| formula | symmetry | case | method | median free path (heat carriers) [nm] | median speed (heat carriers) [km/s] | median lifetime (heat carriers) [ps] |
|---|---|---|---|---|---|---|
| ordered BaHf₀.₅Ti₀.₅O₃ | P4mm | for T = 300 K | r2SCAN meta-GGA | 20 | 2.9 | 7.7 |
| ZnGaPS | R3m | for T = 600 K | r2SCAN meta-GGA | 170 | 3.2 | 52 |